Computed values

| Crystal | Symmetry | Theory | Formation energy [eV per atom] |
|---|---|---|---|
| ZnNi6P | R-3m | r2SCAN meta-GGA | -0.20 |
| PtSiS3 | C2/m | SCAN+rVV10 | -0.70 |
| Ni5BaGe3 | Cmcm | r2SCAN meta-GGA | -0.40 |
| Hf4N4At3Br | Fmm2 | r2SCAN+D3(BJ) | -1.75 |
| Pd2Ti3C2 | R-3m | r2SCAN meta-GGA | -0.81 |
| Sn2Si2CGe3 | Cm | r2SCAN meta-GGA | 0.25 |
| Pd9Fe2V | P4/mmm | r2SCAN meta-GGA | -0.19 |
| Ga6Au2Ba | P4/mmm | r2SCAN meta-GGA | -0.30 |
| Na3Ca2USe6 | C2/m | r2SCAN+rVV10 | -1.75 |
| Nb2InC (niobium indium carbide) | R3m | r2SCAN meta-GGA | -0.52 |
| GaFeMn | Pnma | r2SCAN meta-GGA | -0.16 |
| In5P2As3 | I-4m2 | DFT (PBEsol) | -0.19 |
| AgMnUSe4 | Imma | r2SCAN meta-GGA | -0.97 |
| AlCuSeS | I2_12_12_1 | r2SCAN meta-GGA | -0.85 |
| CaSrB12 | Fm-3m | r2SCAN meta-GGA | -0.50 |
| VRhRbCl6 | P312 | r2SCAN+U+rVV10 | -1.41 |